Calculated properties

Ca3Cu2Zn2P4 in P-3m1 / r²SCAN / total magnetic moment 0.00 μB/formula unit
monoclinic zirconium cobalt phosphide Zr$_{2}$CoP in No. 11 / r²SCAN / total magnetic moment 0.00 μB/formula unit
matlockite-type BaBrF in P4/nmm / r²SCAN / total magnetic moment 0.00 μB/formula unit
tetragonal EuMnBi$_{2}$ intermetallic in No. 139 / r²SCAN / total magnetic moment 0.00 μB/formula unit